Computed values

Q: What does DFT-r2SCAN give for tetragonal Y2Ag2Sn (P4/mbm, #127)?
A: The ΔE_hull is 88 meV atom⁻¹, the cohesive energy is 3.92 eV/atom, the total DOS at the Fermi energy is 0.50 per eV per atom, the γ_bare is 5.85 mJ/(mol K²), the D_calc is 7.16 g/cc and the formation enthalpy with spin-orbit coupling is -0.475 eV/atom.

Task: estimate the r²SCAN+rVV10 result for Rb3AgMg2Br9 (P-3m1).
Answer: ΔE_hull 57 meV atom⁻¹, cohesive energy 3.03 eV/atom, total DOS at the Fermi energy 0.18 per eV per atom, γ_bare 6.5 mJ/(mol K²) and D_calc 4.15 g/cc

Q: What does DFT-r2SCAN give for hexagonal Sc5ZrZn3 (P63/mcm, #193)?
A: The ΔE_hull is 60 meV atom⁻¹, the cohesive energy is 3.59 eV/atom, the total DOS at the Fermi energy is 0.65 per eV per atom, the γ_bare is 13.77 mJ/(mol K²) and the D_calc is 4.65 g/cc.

Task: estimate the DFT-r2SCAN result for tetragonal Zr2MnRh (P4/mmm, #123).
Answer: ΔE_hull 108 meV atom⁻¹, cohesive energy 5.41 eV/atom, total DOS at the Fermi energy 0.92 per eV per atom, γ_bare 8.64 mJ/(mol K²) and D_calc 7.92 g/cc

Task: estimate the r²SCAN+rVV10 result for Tl2AgCu2Br6 (C2/m).
Answer: ΔE_hull 63 meV atom⁻¹, cohesive energy 2.83 eV/atom, total DOS at the Fermi energy 0.28 per eV per atom, γ_bare 7.3 mJ/(mol K²), D_calc 5.91 g/cc and formation enthalpy with spin-orbit coupling -0.521 eV/atom

Q: What does DFT-r2SCAN give for tetragonal ScHfInGa (P4mm, #99)?
A: The ΔE_hull is 108 meV atom⁻¹, the cohesive energy is 4.38 eV/atom, the total DOS at the Fermi energy is 0.68 per eV per atom, the γ_bare is 6.40 mJ/(mol K²), the D_calc is 8.47 g/cc and the formation enthalpy with spin-orbit coupling is -0.474 eV/atom.

Q: What does DFT-r2SCAN give for tetragonal Cu2ZnAsS4 (I-42m, #121)?
A: The ΔE_hull is 120 meV atom⁻¹, the cohesive energy is 3.35 eV/atom, the total DOS at the Fermi energy is 0.38 per eV per atom, the γ_bare is 7.12 mJ/(mol K²) and the D_calc is 4.26 g/cc.

Q: What does DFT-r2SCAN give for Cr5Se8 (C2/m)?
A: The ΔE_hull is 4 meV atom⁻¹, the cohesive energy is 3.69 eV/atom, the total DOS at the Fermi energy is 0.29 per eV per atom, the γ_bare is 8.7 mJ/(mol K²) and the D_calc is 5.56 g/cc.

Task: estimate the DFT-r2SCAN result for LaPt2P2 (P4/nmm).
Answer: ΔE_hull 95 meV atom⁻¹, cohesive energy 5.55 eV/atom, total DOS at the Fermi energy 0.27 per eV per atom, γ_bare 3.15 mJ/(mol K²), D_calc 10.88 g/cc and formation enthalpy with spin-orbit coupling -1.121 eV/atom

Q: What does DFT-r2SCAN give for tetragonal LaPtIn6 (P4/mmm, #123)?
A: The ΔE_hull is 48 meV atom⁻¹, the cohesive energy is 3.49 eV/atom, the total DOS at the Fermi energy is 0.29 per eV per atom, the γ_bare is 5.52 mJ/(mol K²), the D_calc is 8.43 g/cc and the formation enthalpy with spin-orbit coupling is -0.488 eV/atom.

Task: estimate the r²SCAN+rVV10 result for monoclinic KNiNpSe3 (P21/m, #11).
Answer: ΔE_hull 43 meV atom⁻¹, cohesive energy 4.42 eV/atom, total DOS at the Fermi energy 0.26 per eV per atom, γ_bare 3.72 mJ/(mol K²), D_calc 5.77 g/cc and formation enthalpy with spin-orbit coupling -1.263 eV/atom

Task: estimate the DFT-r2SCAN result for CaLaCu2Si2 (P-3m1).
Answer: ΔE_hull 6 meV atom⁻¹, cohesive energy 4.42 eV/atom, total DOS at the Fermi energy 0.34 per eV per atom, γ_bare 4.80 mJ/(mol K²) and D_calc 4.84 g/cc

Q: What does r²SCAN+rVV10 give for trigonal V2CS2 (P-3m1, #164)?
A: The ΔE_hull is 184 meV atom⁻¹, the cohesive energy is 5.63 eV/atom, the total DOS at the Fermi energy is 0.31 per eV per atom, the γ_bare is 3.60 mJ/(mol K²) and the D_calc is 4.36 g/cc.

Q: What does r²SCAN+rVV10 give for monoclinic Au3Sn2Sb2 (C2/m, #12)?
A: The ΔE_hull is 29 meV atom⁻¹, the cohesive energy is 3.50 eV/atom, the total DOS at the Fermi energy is 0.38 per eV per atom, the γ_bare is 6.37 mJ/(mol K²), the D_calc is 10.61 g/cc and the formation enthalpy with spin-orbit coupling is -0.083 eV/atom.

Q: What does DFT-r2SCAN give for orthorhombic PdCu5 (Cmmm, #65)?
A: The ΔE_hull is 2 meV atom⁻¹, the cohesive energy is 3.99 eV/atom, the total DOS at the Fermi energy is 0.29 per eV per atom, the γ_bare is 4.08 mJ/(mol K²) and the D_calc is 9.72 g/cc.

Task: estimate the DFT-r2SCAN result for Nb2ZnIn (I4/mmm).
Answer: ΔE_hull 48 meV atom⁻¹, cohesive energy 4.29 eV/atom, total DOS at the Fermi energy 0.35 per eV per atom, γ_bare 3.32 mJ/(mol K²) and D_calc 8.60 g/cc

Task: estimate the DFT-r2SCAN result for Zr2Ti3Ru (R-3m).
Answer: ΔE_hull 0.0 meV atom⁻¹, cohesive energy 5.58 eV/atom, total DOS at the Fermi energy 1.08 per eV per atom, γ_bare 15.36 mJ/(mol K²) and D_calc 6.49 g/cc

Task: estimate the DFT-r2SCAN result for cubic Sc4RhIn12 (Im-3m, #229).
Answer: ΔE_hull 76 meV atom⁻¹, cohesive energy 3.33 eV/atom, total DOS at the Fermi energy 0.34 per eV per atom, γ_bare 13.6 mJ/(mol K²) and D_calc 7.19 g/cc

Task: estimate the DFT-r2SCAN result for trigonal PdIr2F9 (P321, #150).
Answer: ΔE_hull 45 meV atom⁻¹, cohesive energy 3.71 eV/atom, total DOS at the Fermi energy 0.36 per eV per atom, γ_bare 10.2 mJ/(mol K²), D_calc 6.73 g/cc and formation enthalpy with spin-orbit coupling -1.559 eV/atom

Q: What does r²SCAN+rVV10 give for orthorhombic BaPdSnSb (Cmcm, #63)?
A: The ΔE_hull is 12 meV atom⁻¹, the cohesive energy is 4.10 eV/atom, the total DOS at the Fermi energy is 0.41 per eV per atom, the γ_bare is 3.88 mJ/(mol K²), the D_calc is 7.26 g/cc and the formation enthalpy with spin-orbit coupling is -0.866 eV/atom.

Task: estimate the DFT-r2SCAN result for tetragonal LaMgPt2Al (I-4m2, #119).
Answer: ΔE_hull 15 meV atom⁻¹, cohesive energy 5.19 eV/atom, total DOS at the Fermi energy 0.53 per eV per atom, γ_bare 6.20 mJ/(mol K²), D_calc 9.48 g/cc and formation enthalpy with spin-orbit coupling -1.052 eV/atom

Q: What does DFT-r2SCAN give for monoclinic Sr2PdRhO6 (C2/m, #12)?
A: The ΔE_hull is 78 meV atom⁻¹, the cohesive energy is 4.68 eV/atom, the total DOS at the Fermi energy is 0.19 per eV per atom, the γ_bare is 4.4 mJ/(mol K²) and the D_calc is 5.94 g/cc.

Q: What does DFT-r2SCAN give for tetragonal MgPt7Si2 (I4/mmm, #139)?
A: The ΔE_hull is 0.0 meV atom⁻¹, the cohesive energy is 5.82 eV/atom, the total DOS at the Fermi energy is 0.44 per eV per atom, the γ_bare is 10.3 mJ/(mol K²), the D_calc is 15.61 g/cc and the formation enthalpy with spin-orbit coupling is -0.699 eV/atom.

Task: estimate the DFT-r2SCAN result for trigonal TiV3C2As2 (P3m1, #156).
Answer: ΔE_hull 0.0 meV atom⁻¹, cohesive energy 5.69 eV/atom, total DOS at the Fermi energy 0.32 per eV per atom, γ_bare 6.00 mJ/(mol K²) and D_calc 6.42 g/cc